compound  space group  functional  energy above hull [meV/atom]  cohesive energy [eV/atom]  states at Fermi level [per eV per atom]  unenhanced Sommerfeld coefficient [mJ/(mol K²)]  density [g/cm³]  formation energy with spin-orbit coupling [eV/atom]
CaPb2IrO6  P21/c, #14  r2SCAN  34  4.71  0.04  0.9  8.84  -1.472